At the phonons alone in PBEsol, at 300 K level, Be$_{2}$Cu$_{2}$Co (space group I4/mmm) shows an electron mean free path at 300 K of 22.7 nm.
At the r²SCAN+rVV10 level, PdNa$_{6}$I$_{6}$Br$_{2}$ (space group Fm$\bar{3}$m) shows a formation enthalpy of -1.26 eV atom⁻¹.
According to PBEsol, TiBCl (space group P-3m1) has a theoretical density of 3.71 g/cm³ and a total density of states (TDOS) at E$_{F}$ of 0.25 per eV per atom.
At the r2SCAN level, AlPrCaO$_{4}$ (space group I4mm) (remark: 4f moments left out) shows a magnetic moment of 0.00 μB per atom.
According to PBE, ZrWFe (space group Cmcm) has a theoretical density of 11.16 g/cm³, an E$_{compound}$ − E$_{competing}$ phases of 91 meV/atom, a cohesive energy of 6.63 eV atom⁻¹ and a total density of states (TDOS) at E$_{F}$ of 0.97 per eV per atom.
At the PET-MAD-S 1.6 (machine-learned potential) level, Ge5HfN8 (space group I-4) (remark: doubtful: the cell is unstable against strain in DFT) shows a modulus of rigidity (Hill average) of 70.73 GPa, an isotropic Young's modulus in the Voigt–Reuss–Hill (VRH) scheme of 188.4 GPa, a C11 of 237.8 GPa, a C12 of 188.8 GPa, a C13 of 153.4 GPa and a C33 of 225.0 GPa.
At the r2SCAN level, a (0001)-oriented Cu$_{2}$Ba surface (space group P6/mmm) shows a work function φ of 1.98 eV.
Measurements on BaTaS3 (P63/mmc) find a density of 5.8 g/cm³ (hexagonal, BaVS3 type). According to r²SCAN+rVV10, BaTaS3 (space group P63/mmc) has a theoretical density of 5.94 g/cm³, a cohesive energy of 5.74 eV atom⁻¹ and a total density of states (TDOS) at E$_{F}$ of 0.225 per eV per atom.
At the PBE level, Cs3RbPt2Cl12 (space group P-4m2) (+2.25% shear strain between [001] and [100]) shows a lowest zone-center optical phonon frequency (negative if imaginary) of 30.61 1/cm, a mean clamped-ion dielectric constant of 2.946 and a polarization-averaged long-wavelength refractive index of 1.716.
According to r2SCAN, rock-salt YSe (space group Fm-3m) has a C44 of 16.37 GPa, a free-carrier plasma energy averaged over all directions of 6.458 eV, a directionally averaged resistivity–mean free path product of 10.74 10⁻¹⁶ Ω m², an isotropic Poisson ratio (VRH) of 0.317, a polycrystalline longitudinal sound velocity of 4.749 km s⁻¹ and a transverse acoustic velocity v$_{T}$ in polycrystalline form of 2.460 km s⁻¹.
At the r²SCAN+rVV10 level, RbGeCl$_{3}$ (space group P2$_{1}$/m) shows a Fröhlich electron–LO-phonon coupling constant α for the conduction band of 4.50, a binding energy of the large electron polaron of 106.9 meV, a Fröhlich hole–LO-phonon coupling constant α of 6.52, a mean LO-phonon energy E$_{LO}$ of 23 meV and a static dielectric constant ε$_{0}$ in the Fröhlich polaron model of 5.6.
At the PBEsol on HSE06 bands+SOC level, ordered Cd$_{0.5}$Zn$_{0.5}$S (space group P$\bar{4}$m2) (remark: doubtful) shows a basal-plane hole mobility at 300 K of 46.16 cm2/V·s, a hole mobility along the c axis at 300 K of 41.83 cm2/V·s, an average μ$_{h}$ in the strain plane at 300 K of 46.16 cm2/V·s and a component of the hole mobility tensor normal to the strained plane at 300 K of 41.83 cm2/V·s.
According to PBEsol, AlGaInN$_{3}$ (space group P3m1) has a θ$_{D}$ from the mean sound velocity of 545.9 K.
According to r2SCAN, B1 KBr has a magnetic moment of 0.00 μB per atom.
According to r2SCAN, Ti2ZnN (space group P63/mmc) has a formation enthalpy of -1.14 eV atom⁻¹.
According to PBEsol, GaBAsSb (space group R3m) (+0.8% biaxial strain in the (0001) plane) has a modulus of rigidity (Hill average) of 57.24 GPa, an isotropic Young's modulus in the Voigt–Reuss–Hill (VRH) scheme of 138.1 GPa, a C11 of 160.4 GPa, a C12 of 37.20 GPa and a C13 of 31.36 GPa.